crystal  symmetry  case  method  remark  result
TbPtSn  #62  -  r2SCAN meta-GGA  -  ε_2 at 3 eV excluding the intraband (Drude) term 11; ε_2 at 5 eV excluding the intraband (Drude) term 9.4
CdP4  P21/c  holes  r2SCAN+SOC  The undoped crystal's own electrons and holes change the coefficient by 10 μV/K or more up to 10¹⁹ per cm³ at 900 K, and the second set's often at heavier doping and lower temperature too. Those values hang on the gap, and on giving electrons and holes the same relaxation time. r2SCAN usually makes a gap too narrow. HSE06 gives these bands a gap of 1.03 eV  Seebeck coefficient S at T = 600 K and doping concentration 1e+18 cm⁻³ 485 μV/K; Seebeck coefficient S at T = 600 K and doping concentration 1e+19 cm⁻³ 305 μV/K; Seebeck coefficient S at T = 600 K and doping concentration 1e+20 cm⁻³ 178 μV/K; Seebeck coefficient S at T = 600 K and doping concentration 1e+21 cm⁻³ 70 μV/K
ScW2C3  P63/mcm  -  r2SCAN meta-GGA  -  K_0 319 GPa
GaAl2P2Sb  #119  +3% biaxial strain in the (001) plane  DFT (PBEsol)  -  calculated bandgap energy 0.8 eV
Na2DyBiS4  #10  -  r2SCAN meta-GGA  4f levels left out  energy above the ground-state hull 1 meV per atom; mass density 4.87 g/cm^3; SOC-corrected formation energy -1.472 eV atom⁻¹
Sr2Mg3In4Al  P-4m2  -  r2SCAN meta-GGA  -  mean Bader charge on strontium atoms 1.35 e; mean Bader charge on magnesium atoms 1.33 e; mean Bader charge on indium atoms -1.69 e; mean Bader charge on aluminum atoms 0.09 e
gallium antimonate  #109  at 300 K  r2SCAN meta-GGA  -  κ_ph 25 W/(m·K); k_L (no isotope scattering) 26 W/(m·K); lattice thermal conductivity κ_L for 100 nm grains 14 W/(m·K); lattice thermal diffusivity 9.1 mm²/s; ρc_v 2.78 MJ/(m³ K); heat-capacity-weighted relative anharmonic linewidth (% of phonon frequency) 1.0
VMoCrMn  #216  -  r2SCAN meta-GGA  -  first-neighbor distance r(Mo–Cr) 2.57 Å; first-neighbor distance r(V–Cr) 2.57 Å; first-neighbor distance r(V–Mn) 2.57 Å
MgZr6Zn  P4/mmm  -  r2SCAN meta-GGA  -  ρλ product along the least favorable axis 20.2 ×10⁻¹⁶ Ω m²
Y5Co19  #166  -  r2SCAN meta-GGA  -  mean atomic volume 14 A^3/atom
RbLiPbCl4  #11  -  r2SCAN+rVV10  -  CBM effective mass 1.60 m_e
Mn6Co5Ga  #47  double counting: fixed, bands: r2scan, kelvin: 600  r2SCAN+DMFT at 600 K with a fixed double counting  -  spectral weight on magnetic ions normalised to the total at the poorer edge of the DMFT energy gap, assigned 0 if there is no gap or a broad band sets it 0.00 %; mean persistent Mn moment (DMFT) 2.83 μ_B